Computed values

Task: estimate the GGA-PBEsol result for Y4Au3Zn [P4/mmm] (-3% biaxial strain in the (001) plane).
Answer: N(E) within ~0.2 eV of E_F 0.683 states/eV per atom and mean in-plane normal stress in the tension-positive convention -3.479 GPa

Q: What does optB86b-vdW give for NbIrSn [F-43m] (-1.6% biaxial strain in the (001) plane)?
A: The E(ε) − E(0) is 8.748 meV atom⁻¹ and the mean in-plane normal stress in the tension-positive convention is -4.381 GPa.

Task: estimate the r²SCAN+rVV10 result for α-PbO2-type stannic oxide.
Answer: median of the optical transition energies 9.629 eV

Task: estimate the HSE12s result for magnesium boron nitride [P4/mmm] (-2% biaxial strain in the (001) plane).
Answer: theoretical direct gap E_g,dir 1.839 eV and median of the optical transition energies 9.473 eV

Q: What does r²SCAN with HSE06 band edges give for an interstitial H atom in Mg2 Se4 Si1 [Pnma] (in the growth that favours it most)?
A: The formation energy at the VBM for charge state +1 is 0.27 eV, the formation energy at the VBM for charge state 0 is 2.48 eV, the formation energy at the VBM for charge state -1 is 3.52 eV, the formation energy at the VBM for charge state -2 is 7.04 eV and the formation energy at the VBM for charge state -3 is 10.04 eV.

Q: What does r2SCAN meta-GGA give for Ni2 O10 P2 U1 [P-1] (remark: doubtful)?
A: The orientationally averaged effective hole mass (harmonic average) is 5.534 mₑ.

Q: What does r2SCAN meta-GGA give for Hg1 Pb2 Se1 Te2 [Imm2]?
A: The formation enthalpy is -0.36 eV atom⁻¹.

Task: estimate the r2SCAN meta-GGA result for Ag2 B2 S3 Se1 [C2].
Answer: atomic volume 16.8 Å^3/atom

Task: estimate the r2SCAN meta-GGA result for samarium ruthenium germanide (Sm3Ru4Ge13) [Pm-3n].
Answer: bulk modulus B_0 119 GPa

Q: What does r2SCAN meta-GGA give for RbAg3Au2 [P6/mmm]?
A: The atomic volume is 22.4 Å^3/atom.

Q: What does r²SCAN+rVV10 give for As2 Ba1 Ge2 [P4_2mc]?
A: The average frequency weighted by the Ba partial VDOS is 73 cm⁻¹, the average frequency weighted by the Ge partial VDOS is 181 cm⁻¹ and the average frequency weighted by the As partial VDOS is 150 cm⁻¹.

Task: estimate the r²SCAN+rVV10 result for Ca2 Ga2 S3 Se2 [P-3m1].
Answer: energy above the hull (EAH) 35 meV atom⁻¹, cohesive energy 4.28 eV atom⁻¹ and mass density 3.64 g cm⁻³

Q: What does r2SCAN meta-GGA give for As1 Cd3 Cr8 In1 S15 [Pm]?
A: The magnetic moment per atom is 0.86 μB per atom.

Task: estimate the r2SCAN meta-GGA result for the Ru-Pd-Al compound Ru5PdAl6 [Immm].
Answer: unscreened free-electron (Drude) plasma energy 5.09 eV, lowest principal unscreened plasma frequency 4.46 eV, lowest-energy plasmon 23.01 eV, solar absorptance of an opaque sample 40 %, fraction of daylight transmitted by a 10-nm-thick film 43 % and spectral width of the indefinite-permittivity range 0.00 eV

Q: What does r2SCAN meta-GGA give for the La-Ru-Cu compound La4RuCu [C2/c]?
A: The magnitude of the Cu quadrupole coupling constant is 7.33 MHz and the highest-frequency Cu NQR line is 3.70 MHz.

Task: estimate the r2SCAN meta-GGA result for the Zr-Nb-Mo compound ZrNbMo14 [Cmmm].
Answer: formation enthalpy -0.02 eV atom⁻¹